At the DFT (PBEsol) level, a (010)-oriented surface of Au₃InSbBi (P2₁/m, no. 11) (film 6.1 angstroms in thickness) (remark: doubtful) shows a D(E) averaged from about 0.2 eV below to about 0.2 eV above EF of 0.368 states/eV per atom. According to r²SCAN + SOC, mobile holes (h⁺) in B20 GaPd (remark: The undoped crystal's own electrons and holes change the coefficient by 10 μV/K or more up to 10²¹ per cm³ at 300 K, up to 10²¹ at 600 K and up to 10²¹ at 900 K, and the second set's often at heavier doping and lower temperature too. Those values hang on the overlap, and on giving electrons and holes the same relaxation time. HSE06 gives these bands no gap) has a S (300 K, doping 1e+18 cm⁻³) of 8 μV K⁻¹, a S (300 K, doping 1e+19 cm⁻³) of 8 μV K⁻¹, a S (300 K, doping 1e+20 cm⁻³) of 8 μV K⁻¹ and a S (300 K, doping 1e+21 cm⁻³) of 10 μV K⁻¹.